D022 titanium trialuminide, at a pressure of 1.5 GPa by PBEsol → bulk modulus B0 118 GPa [lab value: TiAl3 (tI8, I4/mmm) at ambient pressure: bulk modulus = 105.6 GPa (polycrystal, average of single-crystal constants)]